First-principles data

| Compound | Symmetry | Theory | Result |
|---|---|---|---|
| WVZr | Imma | PBEsol+DMFT | Sommerfeld coefficient 10.374 mJ/(mol K²) |
| NbB6 | R-3m | r2SCAN, harmonic | first phonon band gap edge ratio from r2SCAN (upper/lower, 1 when there is no gap) 1.01; zero-point energy (r2SCAN) 108.8 meV per atom; DFT (r2SCAN) vibrational entropy at T = 298 K 62.3 J/(mol K) |
| La2ZrNi9 | R-3m | r²SCAN | energy above the convex hull 73 meV per atom; E_coh per atom 4.87 eV/atom; Fermi-level density of states 0.75 per eV per atom; unrenormalised electronic heat capacity coefficient 21.1 mJ/(mol K²); crystallographic density Dx 8.67 g/cm³ |
| ZnCuRhSr | R3m | r²SCAN | energy above the convex hull 12 meV per atom; E_coh per atom 3.46 eV/atom; Fermi-level density of states 0.37 per eV per atom; unrenormalised electronic heat capacity coefficient 3.52 mJ/(mol K²); crystallographic density Dx 6.32 g/cm³ |
| AgCu3 | C2/m | r²SCAN | energy above the convex hull 100 meV per atom; E_coh per atom 3.54 eV/atom; Fermi-level density of states 0.28 per eV per atom; unrenormalised electronic heat capacity coefficient 2.60 mJ/(mol K²); crystallographic density Dx 9.53 g/cm³ |
| PtPd5Sc6 | Immm | r²SCAN | energy above the convex hull 0.0 meV per atom; E_coh per atom 5.18 eV/atom; Fermi-level density of states 0.58 per eV per atom; unrenormalised electronic heat capacity coefficient 16.3 mJ/(mol K²); crystallographic density Dx 7.74 g/cm³; formation energy with SOC -0.980 eV/atom |
| Hf3CTe | Cmcm | r²SCAN | energy above the convex hull 51 meV per atom; E_coh per atom 6.56 eV/atom; Fermi-level density of states 0.26 per eV per atom; unrenormalised electronic heat capacity coefficient 3.05 mJ/(mol K²); crystallographic density Dx 12.38 g/cm³; formation energy with SOC -0.761 eV/atom |
| GaTi3Hf3Sb2 | P-62m | r²SCAN | energy above the convex hull 0.0 meV per atom; E_coh per atom 5.17 eV/atom; Fermi-level density of states 0.27 per eV per atom; unrenormalised electronic heat capacity coefficient 5.76 mJ/(mol K²); crystallographic density Dx 9.41 g/cm³; formation energy with SOC -0.609 eV/atom |